DFT results

DFT (PBEsol) gives orthorhombic Ru$_2$Rh$_2$Co (space group Immm) a volume of the conventional unit cell (10 atoms) of 128.2 Å³.
PET-OMat-S (machine-learned potential) predicts that L12-ordered CoPt$_3$ has a cell volume V of 58.52 Å³ and a number of formula units Z of 1.
DFT-LDA gives Ruddlesden–Popper Ba$_3$Zr$_2$O$_7$ a volume of the unit cell (24 atoms) of 371.2 Å³ and a volume per atom of 15.47 Å³.
revPBE predicts that CdPbSi2O7 (space group C2) has a unit-cell volume of 295.4 Å³ and a number of atoms in the cell of 22.
DFT (PBEsol) gives tetragonal LaMnRuP$_2$ (space group I-4m2) a conventional cell volume (10 atoms) of 162.1 Å³.
DFT (PBEsol) predicts that Cu2ZrF8 (space group I422) has a unit cell volume of 282.9 Å³, a number of atoms in the cell of 22 and a volume per atom of 12.86 Å³.
PET-OMAD-S (machine-learned potential) gives monoclinic Pb$_3$Hg$_2$S$_2$Te$_3$ (space group Cm) a cell volume of 560.8 Å³, a number of formula units Z of 2 and a volume per atom of 28.04 Å³.
r2SCAN+rVV10 predicts that Ac2S3 (space group P-3m1) has a volume of the unit cell (5 atoms) of 145.4 Å³ and a volume per atom of 29.09 Å³.